Computed values

At the PBE level, MgO₃Zn₂ in Cm shows a conventional cell volume of 295.8 Å³ and a number of formula units Z of 4.

At the AM05 level, AuCuPd₂Sn₂ in P3m1 shows a conventional cell volume of 99.57 Å³, a number of atoms in the cell of 6 and a volume per atom of 16.60 Å³.

According to SevenNet-0 (machine-learned potential), CdF₆RbSb in P312 has a conventional cell volume of 190.4 Å³ and a number of formula units Z of 1.

According to rev-vdW-DF2, ordered Hf₀.₆Zr₀.₄S₂ in C2/m has a conventional cell volume (30 atoms) of 669.8 Å³.

According to HSEsol, CsPb26Se26F in R3m has a conventional cell volume (hexagonal axes, 162 atoms) of 4609 Å³.

According to PBE+D4, ordered InP₀.₂As₀.₈ in R3m has a conventional cell volume (hexagonal axes, 30 atoms) of 844.8 Å³ and a volume per atom of 28.16 Å³.

According to PBEsol, NbMo in R-3m has a conventional cell volume (hexagonal axes) of 100.4 Å³ and a number of formula units Z of 3.

According to r2SCAN, Li₃NbS₃Te in R3m has a conventional cell volume (hexagonal axes) of 708.8 Å³ and a number of formula units Z of 3.

At the r2SCAN level, ThONH in P21/m shows a conventional cell volume (8 atoms) of 101.9 Å³.

At the MACE-MPA-0 (machine-learned potential) level, CaO₂ in Cmcm shows a conventional cell volume (12 atoms) of 175.4 Å³.

According to MS-PBEl, LiRh₂Ti in P4/mmm has a conventional cell volume of 53.57 Å³ and a number of formula units Z of 1.

According to AM05, Ge₂Pd₂Sr in I4/mmm has a conventional cell volume (Z = 2) of 196.3 Å³.

At the PET-MAD-S 1.6 (machine-learned potential) level, BiGe₂SbTe₆ in Cm shows a conventional cell volume (20 atoms) of 629.2 Å³ and a volume per atom of 31.46 Å³.

According to r2SCAN, Be₃Mn₃Se₄Te₂ in P3m1 (remark: not the ground state) has a conventional cell volume (Z = 1) of 276.4 Å³.

According to HSEsol+SOC, SeSiY₂ in R3̄m has a conventional cell volume (hexagonal axes, 12 atoms) of 288.4 Å³ and a volume per atom of 24.04 Å³.

At the r²SCAN+D3(BJ) level, Ge3SSe3Te2 in P3m1 shows a conventional cell volume (9 atoms) of 215.1 Å³.

According to HSE06, InPd₂Zr in P6₃/mmc has a conventional cell volume (Z = 2) of 148.2 Å³.

According to HSE06, Cu₈GaGeSi in Imm2 has a conventional cell volume of 285.1 Å³ and a number of formula units Z of 2.

According to LDA, CInNSi in P3m1 has a conventional cell volume of 48.94 Å³, a number of formula units Z of 1 and a volume per atom of 12.24 Å³.

According to EAM (force field), Al₂CoNi in P4/mmm has a conventional cell volume of 52.75 Å³ and a number of atoms in the cell of 4.

According to LDA, C₅NNb₈ in Cmmm has a conventional cell volume (Z = 2) of 337.8 Å³ and a volume per atom of 12.06 Å³.

At the HSE06+D3 level, IOY in R3̄m shows a conventional cell volume (hexagonal axes) of 402.1 Å³ and a number of formula units Z of 6.

According to PBEsol, RhCo3Ni2Ga6 in I4/mmm has a conventional cell volume of 287.7 Å³ and a number of formula units Z of 2.

At the LDA level, ordered In₀.₅Ga₀.₅Se in P3m1 shows a conventional cell volume (8 atoms) of 203.2 Å³.